First-principles data

Q: What does optB86b-vdW give for Ti₂Se [P6₃/mmc]?
A: The volume of the conventional unit cell is 104.0 Å³, the number of formula units Z is 2 and the volume per atom is 17.33 Å³.

Task: estimate the SevenNet-0 (machine-learned potential) result for MnNi₄Ge₃ [I4/mmm].
Answer: volume of the conventional unit cell (16 atoms) 197.8 Å³

Task: estimate the DFT (r2SCAN) result for Co10AlB3 [Fm-3m].
Answer: volume of the conventional unit cell 1107 Å³ and number of formula units Z 8

Task: estimate the DFT (r2SCAN) result for Ru₂Ge [Immm].
Answer: volume of the conventional unit cell (Z = 2) 86.22 Å³

Q: What does rVV10 give for CoAlCl6 [C2]?
A: The volume of the conventional unit cell is 342.9 Å³ and the number of atoms in the cell is 16.

Q: What does DFT (r2SCAN) give for TlZn₇Ba₂ [P4̄m2]?
A: The volume of the conventional unit cell (10 atoms) is 230.7 Å³.

Task: estimate the DFT (r2SCAN) result for RbY(SeO3)2 [Pnma].
Answer: volume of the conventional unit cell (Z = 4) 704.8 Å³

Q: What does PET-OMat-S (machine-learned potential) give for ZnRh₂Hf [Fm3̄m]?
A: The volume of the conventional unit cell is 246.8 Å³, the number of formula units Z is 4 and the volume per atom is 15.43 Å³.

Q: What does DFT (r2SCAN) give for Hf5TaFe6 [Cmmm]?
A: The volume of the conventional unit cell (24 atoms) is 365.5 Å³.

Task: estimate the DFT (r2SCAN) result for Sr3Pr4O9 [P-3m1].
Answer: volume of the conventional unit cell (Z = 1) 265.6 Å³

Task: estimate the DFT (r2SCAN) result for Al₂Pt₃Cu₃Ni₂ [Pm].
Answer: volume of the conventional unit cell 132.1 Å³ and number of formula units Z 1

Q: What does DFT (r2SCAN) give for Sr₂BH₄I₃ [R3m]?
A: The volume of the conventional unit cell (hexagonal axes) is 779.7 Å³ and the number of atoms in the cell is 30.